Y2MnRu2 in Immm by r2SCAN meta-GGA => elastic stiffness constant C11 146 GPa, elastic stiffness constant C12 96.9 GPa, elastic stiffness constant C13 71.8 GPa, elastic stiffness constant C22 174 GPa, elastic stiffness constant C23 84.8 GPa, elastic stiffness constant C33 139 GPa
LiAcPt2Ge2 in P-3m1 by r2SCAN meta-GGA => principal EFG component Vzz at the Li site 0.05 ×10²¹ V/m², EFG asymmetry parameter η at the Li site 0.00, absolute value of eQV_zz/h at the lithium nucleus 0.048 MHz, highest zero-field quadrupole resonance frequency of the Li nuclei 0.024 MHz, principal EFG component Vzz at the Ac site -16.8 ×10²¹ V/m², EFG asymmetry parameter η at the Ac site 0.00
C10H16Cl2N4O3 in P-1 by r2SCAN+rVV10 => effective mass of holes in a direction inclined at 2° to [011] 3.5 mₑ
Li2MgCl4 in Cmmm, Sb substituting for Mg, 1 in 4 by r2SCAN meta-GGA => theoretical max. energy gap near EF 2.093 eV, theoretical energy of the lowest unoccupied state relative to the highest occupied state 1.252 eV